Calculated properties

* Mn15NiO32 (R-3m): r2SCAN+U shifted to the HSE06 gap n_o(589 nm) 2.60, refractive index for 589 nm light polarised parallel to the c-axis 2.63
* AsBi3Sr6 (P21/c): r2SCAN shifted to the HSE06 gap + SOC refractive index at 589 nm for light polarized along b 3.27, refractive index at 589 nm nearly normal to the bc plane 3.34, refractive index at 589 nm at 5° to the c axis 3.62
* Na2SrBiH (P4/mmm): r2SCAN+rVV10 shifted to the HSE06 gap n_o(589 nm) 3.54, refractive index for 589 nm light polarised parallel to the c-axis 3.50
* BaSrCa2Te4 (P2/m): r2SCAN+rVV10 shifted to the HSE06 gap refractive index at 589 nm for light polarized along b 2.58, refractive index n at 9° from [100] (λ = 589 nm) 2.58, refractive index at 589 nm nearly normal to the ab plane 2.60
* LaNpCl6 (P-6): r2SCAN+rVV10 shifted to the HSE06 gap n_o(589 nm) 1.86, refractive index for 589 nm light polarised parallel to the c-axis 1.90
* CaMoO6Sr2 (C2/m): r2SCAN shifted to the HSE06 gap refractive index at 589 nm for light polarized along b 2.18, refractive index at 589 nm at 21° to the c axis 2.19, refractive index n at 55° from [100] (λ = 589 nm) 2.21
* PS2ScSe2 (P-1): r2SCAN+rVV10 shifted to the HSE06 gap principal refractive index at 589 nm (33° from b) 2.64, refractive index at 589 nm at 32° to the c axis 2.77, refractive index n at 9° from [100] (λ = 589 nm) 2.99
* C18H22MgO14 (P-1): r2SCAN+rVV10 shifted to the HSE06 gap refractive index n at 50° from [100] (λ = 589 nm) 1.49, principal refractive index at 589 nm (38° from b) 1.81, refractive index n at 42° from [100] (λ = 589 nm) 1.96
* FeNiSn2Ta2 (I-42d): r2SCAN shifted to the HSE06 gap n_o(589 nm) 6.89, refractive index for 589 nm light polarised parallel to the c-axis 6.73
* Ga2HfCl4F2 (C2/m): r2SCAN+rVV10 shifted to the HSE06 gap refractive index at 589 nm at 42° to the c axis 1.84, refractive index at 589 nm for light polarized along b 2.03, refractive index n at 32° from [100] (λ = 589 nm) 2.15
* Ca3YMn3O3(BO3)4 (Pm): r2SCAN+U shifted to the HSE06 gap refractive index at 589 nm nearly normal to the bc plane 1.88, refractive index at 589 nm at 5° to the c axis 1.88, refractive index at 589 nm for light polarized along b 1.93
* RbNp2SbS8 (Cm): r2SCAN+rVV10 shifted to the HSE06 gap refractive index n for 589 nm light polarised normal to (001) 2.36, refractive index n_a at 589 nm 2.86, refractive index at 589 nm for light polarized along b 2.87